| Formula | Space group | Case | Method | Remark | Result |
|---|---|---|---|---|---|
| O<sub>12</sub>Pb<sub>4</sub>TiZr<sub>3</sub> | P1, #1 | Tl substituting for Pb, lattice site 1a (0.24 0.5 0.74), growth environment most favourable for its incorporation | r²SCAN with HSE06 band edges | - | charge-state +1 formation energy (E<sub>F</sub> at the VB maximum) 0.04 eV; charge-state -1 formation energy (E<sub>F</sub> at the VB maximum) 1.82 eV |
| y-O<sub>7</sub>Si<sub>2</sub>Y<sub>2</sub> | - | Zr substituting for Y, at the chemical potential limit most favorable to the defect | r²SCAN with HSE06 band edges | further charges may be stable | charge-state +1 formation energy (E<sub>F</sub> at the VB maximum) -3.48 eV; charge-state 0 formation energy (E<sub>F</sub> at the VB maximum) 1.83 eV; charge-state -1 formation energy (E<sub>F</sub> at the VB maximum) 8.00 eV; charge-state -2 formation energy (E<sub>F</sub> at the VB maximum) 13.99 eV; charge-state -3 formation energy (E<sub>F</sub> at the VB maximum) 20.54 eV |
| Al<sub>2</sub>As<sub>3</sub>Ga | Cc, #9 | Mg substituting for Al, lattice site 4a (0.5 0.08 0.5), growth environment most favourable for its incorporation | r²SCAN with HSE06 band edges | - | charge-state 0 formation energy (E<sub>F</sub> at the VB maximum) 1.31 eV; charge-state -1 formation energy (E<sub>F</sub> at the VB maximum) 1.36 eV |
| CMgN<sub>2</sub> | P6<sub>3</sub>/mmc, #194 | Mg vacancy defect, at the chemical potential limit most favorable to the defect | r²SCAN with HSE06 band edges | further charges may be stable | charge-state -1 formation energy (E<sub>F</sub> at the VB maximum) 6.70 eV; charge-state -2 formation energy (E<sub>F</sub> at the VB maximum) 8.40 eV |